First-principles data

crystal & space group & functional & ΔE$_{hull}$ [meV atom⁻¹] & E$_{coh}$ [eV per atom] & mass density [g/cm³] & energy of formation including the spin-orbit interaction [eV per atom] \\
\hline
Rb$_{2}$U$_{2}$SnTe$_{6}$ (rubidium uranium tin telluride) & C2/m & r²SCAN+rVV10 & 25 & 3.91 & 5.69 & -0.979 \\